DFT results

Compound & Space group & Functional & Remark & Result \\
\hline
post-titanite CaGe$_{2}$O$_{5}$ & - & HSE06 & - & magnetic moment per formula unit 0.00 μB \\
As2 Si1 Zn1 & Pna2$_{1}$ & r2SCAN & - & total magnetic moment per formula unit 0.00 μB \\
Ca2LaPt2 & P21/m & r2SCAN & - & net magnetic moment 0.00 μB/formula unit \\
Ti2MnRh9 & P4/mmm & r2SCAN & - & magnetic moment 0.00 μB/formula unit \\
As3 Ca2 Cu1 Zn2 & P6$_{3}$/mmc & r2SCAN & - & net magnetic moment 0.00 μB/formula unit \\
Cd1 Cu2 O3 & P3m1 & r2SCAN & another spin order may be lower & total spin moment per formula unit 1.99 μB \\
Ca1 Ge1 Hf2 O7 & Cmcm & HSEsol & - & total magnetization per formula unit 0.00 Bohr magnetons \\
Cr2 Mg1 O4 & Cmcm & vdW-DF2 & in its own antiferromagnetic order & net moment 0.00 μB/formula unit \\
As1 Au3 Te4 & Pmn2$_{1}$ & r2SCAN+rVV10 & - & total magnetic moment 0.00 μB per formula unit \\
In1 Mn1 Sn1 & P4/nmm & r2SCAN & - & total magnetic moment per formula unit 0.00 μB \\
Co2 Pb1 Zr2 & Cmmm & r2SCAN & - & total magnetic moment 0.00 μB/formula unit \\
Na4WO5 & P21/c & r2SCAN & - & net moment per formula unit 0.00 μB \\